Formula; Space group; Method; Result
ordered Sn0.5Ge0.5; F222, orthorhombic; DFT (PBEsol); "unit-cell volume 546.6 Å³; number of atoms in the cell 24"
TiVGe; P4/nmm; SG4; "unit cell volume (Z = 2) 88.10 Å³; volume per atom 14.68 Å³"